Computed values

monoclinic Ag4HgGe2S7 [Cc] by a learned potential, quasi-harmonic to first order, at constant pressure, on a structure that the potential relaxed and DFT didn't → Cp at 300 K (MLIP) 321 J/(mol K)
monoclinic Tl2In2Se3 [P21/c] by a learned potential, quasi-harmonic to first order, at constant pressure, without any electrons' part, on a structure that the potential relaxed and DFT didn't → Cp at 300 K (MLIP) 172.9 J/(mol K)
orthorhombic beryllium silicon nitride (BeSiN2) [Pmc21] by a learned potential, quasi-harmonic to first order, at constant pressure, on a structure that the potential relaxed and DFT didn't → Cp at 300 K (MLIP) 50.0 J/(mol K)
hexagonal YTaB4 [P6/mmm] by a learned potential, quasi-harmonic to first order, at constant pressure, without any electrons' part, on a structure that the potential relaxed and DFT didn't → Cp at 300 K (MLIP) 99.6 J/(mol K)
rhombohedral Hf2Pt2SnGe [R3m] by a learned potential, quasi-harmonic to first order, at constant pressure, without any electrons' part, on a structure that the potential relaxed and DFT didn't → Cp at 300 K (MLIP) 144.6 J/(mol K)
monoclinic gallia (Ga2O3) [C2/m] by a learned potential, quasi-harmonic to first order, at constant pressure, on a structure that the potential relaxed and DFT didn't → Cp at 300 K (MLIP) 90.5 J/(mol K) [lab value: Ga2O3 (rhombic): heat capacity = 92.1 J/(mol K) (298 K)]
cubic Ti3Sn [Pm-3m] by a learned potential, quasi-harmonic to first order, at constant pressure, without any electrons' part, on a structure that the potential relaxed and DFT didn't → Cp at 300 K (MLIP) 95.2 J/(mol K)
tetragonal Sr7PtSn8O24 [P4mm] by a learned potential, quasi-harmonic to first order, at constant pressure, without any electrons' part, on a structure that the potential relaxed and DFT didn't → Cp at 300 K (MLIP) 804 J/(mol K)
trigonal NiZnP2 [P-3m1] by a learned potential, quasi-harmonic to first order, at constant pressure, without any electrons' part, on a structure that the potential relaxed and DFT didn't → Cp at 300 K (MLIP) 94.0 J/(mol K)
cubic Ca2Tm6CP6 [Fm-3m] by a learned potential, quasi-harmonic to first order, at constant pressure, on a structure that the potential relaxed and DFT didn't → Cp at 300 K (MLIP) 345 J/(mol K)
rhombohedral Y2TeS [R3m] by a learned potential, quasi-harmonic to first order, at constant pressure, without any electrons' part, on a structure that the potential relaxed and DFT didn't → Cp at 300 K (MLIP) 94.4 J/(mol K)
cubic Sc6Fe16Ga7 [Fm-3m] by a learned potential, quasi-harmonic to first order, at constant pressure, without any electrons' part, on a structure that the potential relaxed and DFT didn't → Cp at 300 K (MLIP) 684 J/(mol K)
cubic La4NiGa6Al6 [Im-3m] by a learned potential, quasi-harmonic to first order, at constant pressure, on a structure that the potential relaxed and DFT didn't → Cp at 300 K (MLIP) 410 J/(mol K)
HfTaCo [Fmmm] by a learned potential, quasi-harmonic to first order, at constant pressure, without any electrons' part, on a structure that the potential relaxed and DFT didn't → Cp at 300 K (MLIP) 72.6 J/(mol K)
tetragonal Cu2AlBS4 [I-4] by a learned potential, quasi-harmonic to first order, at constant pressure, without any electrons' part, on a structure that the potential relaxed and DFT didn't → Cp at 300 K (MLIP) 164.8 J/(mol K)
SiOS [I41/a] by a learned potential, quasi-harmonic to first order, at constant pressure, without any electrons' part, on a structure that the potential relaxed and DFT didn't → Cp at 300 K (MLIP) 52.5 J/(mol K)
orthorhombic Tb2Rh4Ga3 [Cmce] by a learned potential, quasi-harmonic to first order, at constant pressure, without any electrons' part, on a structure that the potential relaxed and DFT didn't → Cp at 300 K (MLIP) 218.7 J/(mol K)
α-aluminium oxide (Al2O3) by a learned potential, quasi-harmonic to first order, at constant pressure, without any electrons' part, on a structure that the potential relaxed and DFT didn't → Cp at 300 K (MLIP) 78.5 J/(mol K) [lab value: heat capacity = 76.5 J/(mol K) (corundum)]
tetragonal diplatinum silicide (Pt2Si) by a learned potential, quasi-harmonic to first order, at constant pressure, without any electrons' part, on a structure that the potential relaxed and DFT didn't → Cp at 300 K (MLIP) 69.3 J/(mol K)
rhombohedral HfTaW2 [R3m] by a learned potential, quasi-harmonic to first order, at constant pressure, without any electrons' part, on a structure that the potential relaxed and DFT didn't → Cp at 300 K (MLIP) 96.4 J/(mol K)
magnesium metagermanate ilmenite (MgGeO3) by a learned potential, quasi-harmonic to first order, at constant pressure, without any electrons' part, on a structure that the potential relaxed and DFT didn't → Cp at 300 K (MLIP) 87.5 J/(mol K)
CrB4 [Pnnm] by a learned potential, quasi-harmonic to first order, at constant pressure, without any electrons' part, on a structure that the potential relaxed and DFT didn't → Cp at 300 K (MLIP) 70.0 J/(mol K)
cubic Eu3InO [Pm-3m] by a learned potential, quasi-harmonic to first order, at constant pressure, without any electrons' part, on a structure that the potential relaxed and DFT didn't → Cp at 300 K (MLIP) 123.0 J/(mol K)
cubic Zr6Co16As7 [Fm-3m] by a learned potential, quasi-harmonic to first order, at constant pressure, without any electrons' part, on a structure that the potential relaxed and DFT didn't → Cp at 300 K (MLIP) 682 J/(mol K)